* BaNiS<sub>3</sub> (P6<sub>3</sub>/mmc): r²SCAN unit-cell volume 217.0 Å³, number of formula units Z 2
* Co<sub>3</sub>Zn<sub>2</sub> (P4/mmm): r²SCAN unit-cell volume 118.3 Å³, number of atoms in the cell 10